First-principles data

monoclinic strontium orthogermanate (No. 14) | HSE06 hybrid DFT | formation energy: -2.6 eV/atom